DFT results

OFR2 run on trigonal Nb2W2TiC5 in P3m1 finished: volume of the unit cell (Z = 1) = 108.7 Å³